Within DFT-r2SCAN, triclinic Cs3LaN18 (space group P-1) is found to have a B/G of 2.84, a longitudinal sound velocity of 3.14 km s⁻¹, a shear sound velocity of 1.54 km s⁻¹, a Debye velocity of 1.73 km s⁻¹, a Debye characteristic temperature of 196 K and a minimum lattice thermal conductivity κ_min of 0.50 W/mK.

ordoñezite (zinc antimonate) was studied in vdW-DF3-opt2, where its formation enthalpy equals -1.54 eV per atom.

ScTi2N3 (space group P-3m1) (on the lattice of ScHf2N3) was studied in DFT-PBEsol, where its ρλ product along [001] equals 23.75 10⁻¹⁶ Ω m².

Within optB88-vdW, monoclinic NiPdFeV (space group P2/m) (in the unit cell of MnFePdNi) is found to have a net magnetization of 0.58 μ_B/atom.

Within r2SCAN+U, triclinic Mn2(CO3)3 (manganese(III) carbonate) (space group P-1) is found to have a manganese 3d occupation number per atom of 4.9, a band center ε_3d − E_VBM of occupied Mn states of -3.55 eV, a carbon 2p occupation number per atom of 1.4, a band center ε_2p − E_VBM of occupied C states of -6.54 eV, an oxygen 2p occupation number per atom of 4.8 and a band center ε_2p − E_VBM of occupied O states of -3.83 eV.

π-gadolinium borate (space group C2/c) was studied in DFT-r2SCAN, where its highest lattice vibrational frequency equals 1184 cm^-1, its mean vibrational frequency equals 497 cm^-1, its Debye characteristic temperature from the first moment of the phonon spectrum equals 954 K, its widest phononic band gap equals 54 cm^-1, its zero-point energy equals 92.5 meV atom⁻¹ and its constant-volume specific heat capacity at 298 K equals 0.367 J/(g K).

Within DFT-r2SCAN, trigonal Ga2NbTi3 (space group P-3m1) is found to have a ρ × λ (worst axis) of 28.8 ×10⁻¹⁶ Ω m².

Within r2SCAN with spin–orbit coupling, monoclinic In3Y2LaTe6 (space group C2/m) (remark: The undoped crystal's own electrons and holes change the coefficient by 10 μV/K or more up to 10¹⁸ per cm³ at 300 K, up to 10¹⁹ at 600 K and up to 10¹⁹ at 900 K, and the second set's often at heavier doping and lower temperature too. Those values hang on the gap, and on giving electrons and holes the same relaxation time. r2SCAN usually makes a gap too narrow. HSE06 gives these bands a gap of 0.28 eV) is found to have an intrinsic thermopower at 300 K with a scattering rate proportional to the density of states of 289 μV K⁻¹, an intrinsic thermopower at 600 K with a scattering rate proportional to the density of states of 162 μV K⁻¹ and an intrinsic thermopower at 900 K with a scattering rate proportional to the density of states of 123 μV K⁻¹.

Within HSE06+D3, L21 SnVNi2 is found to have a formation enthalpy of -0.38 eV per atom.

Within r2SCAN+rVV10, monoclinic SnTlLiBr4 (space group P21/m) is found to have a formation enthalpy of -1.08 eV per atom.

Within r2SCAN+rVV10, Th3P4-type Th3Sb4 is found to have a compression modulus of 85 GPa.

Within r2SCAN+rVV10, hexagonal Ca3As2P (space group P-62m) (T/K = 600) is found to have a third-order force as a percentage of the second-order force for classical thermal displacements of 29, a percentage of the inverse lifetime of heat-carrying phonons due to four-phonon collisions of 9 and a 100 × κ_C/(κ_P + κ_C) of 10.